rock-salt NaCl, neutral Na vacancy defect (VNa), 32-atom cell, Na-rich growth conditions | DFT-PBEsol | formation enthalpy: 5.0 eV
rhombohedral InGaAsSb (R3m), neutral Ga antisite on the In site (GaIn), 28-atom cell, chemical potentials of the pure elements | DFT-PBE | formation enthalpy: 0.0 eV
Cd4S3Se (P-43m), neutral S-on-Se antisite, 32-atom cell, from the pure elements | PBE+D3(BJ) (remark: doubtful: it includes the strain energy of another functional's geometry) | formation enthalpy: -0.2 eV
hexagonal Li7Mg (P-6m2), neutral Li vacancy defect (VLi) (site 3 of 3), 48-atom cell, Mg-rich growth conditions | DFT-r2SCAN | formation enthalpy: 0.8 eV
triclinic LiSi11BO24 (P1), neutral Li vacancy defect (VLi), μ_Li at the Li-rich limit | DFT-r2SCAN | formation enthalpy: 4.5 eV
rhombohedral HfTi4N5 (R-3m), neutral Hf vacancy defect (VHf), 40-atom cell, chemical potentials of the pure elements | DFT-PBEsol | formation enthalpy: 2.6 eV
Si2GeSn (Pmm2), neutral Sn-on-Si antisite (next to 2 Si and 2 Sn), under +2% of biaxial strain in the (001) plane ({001} on the underlying tetragonal axes), 32-atom cell, from the pure elements | DFT-PBE (remark: doubtful: it includes the strain energy of another functional's geometry) | formation enthalpy: 0.4 eV
wurtzite LiBr (P6_3mc), neutral Br vacancy defect (VBr), 36-atom cell, Li-rich growth conditions | r2SCAN+rVV10 (remark: doubtful: it includes the strain energy of another functional's geometry) | formation enthalpy: 1.0 eV